{"compound": "Li2NiSn3O8", "space_group": "R-3m, #166", "method": "r²SCAN", "remark": "the magnetic order is undecided", "net moment [μB/atom]": 0.14}
{"compound": "K2Ce3S6", "space_group": "C2/m, #12", "method": "r²SCAN+rVV10", "net moment [μB/atom]": 0.18}
{"compound": "BeCr2S4", "space_group": "Fd-3m, #227", "method": "r²SCAN", "net moment [μB/atom]": 0.00}
{"compound": "MnFe5Ga4", "space_group": "P4/mmm, #123", "system": "sheared by +1.12% between the [100] and [001] axes", "method": "OFR2", "net moment [μB/atom]": 0.47}